HSE run on Pb3Te2S in Immm finished: theoretical lowest direct bandgap = 0.89 eV, bandgap calculated with spin–orbit coupling (SOC) = 0.18 eV, theoretical smallest direct gap including spin–orbit coupling (SOC) = 0.21 eV
HSE run on AlV3O6 in R-3 finished: theoretical lowest direct bandgap = 3.14 eV